Calculated properties

Calculations on monoclinic As1 La4 P1 Sb2 [P2/m, No. 10] with r²SCAN yield a lowest zone-centre optic mode frequency (negative when imaginary) of 69.68 1/cm.

With r²SCAN, we obtain for rhombohedral Al1 Ga1 O2 Zr12 [R-3, No. 148] (+1% (0001) biaxial strain) an out-of-plane strain normal to (0001) of -0.696 %.

With r²SCAN, we obtain for a (0001)-oriented surface of hexagonal Al9 Ca1 Ni1 [P6$_{3}$/mmc, No. 194] (CaNiAl$_{3}$ termination above 3 Al) a work function Φ of 4.08 eV.

Calculations on tetragonal In2 Nb1 Ti5 [I4/mmm, No. 139] with r²SCAN yield a magnetic moment of 0.00 μB per atom.

With HLE17, we obtain for Ta2TiSi3C6 [P3m1] (+3% biaxial strain in the (11-20) plane, other dimensions held) (remark: doubtful: the average over energy may be far from the value at the Fermi level itself, and can even change the other way) a density of states within about 0.4 eV of the Fermi energy of 0.340 states/eV per atom.

Calculations on orthorhombic Al2 B2 Fe3 [Cmmm, No. 65] with r²SCAN yield a volume of 10.0 Å³ per atom.

Calculations on an iron substitutional on aluminum (Fe$_\text{Al}$) in tetragonal Al2 Bi1 Sb1 [I-42d, No. 122] with r2SCAN+rVV10 with HSE06 band edges yield a number of unpaired electrons (q = 0) of 5 and a number of unpaired electrons (q = -1) of 4.

Calculations on a neutral missing oxygen atom (v$_\text{O}$) in α-Al$_{2}$O$_{3}$ with HSE06 yield an energy to create a vacancy of the most electronegative constituent of 7.13 eV and a total magnetic moment difference (cell with one vacancy minus perfect cell) of 0.00 Bohr magnetons.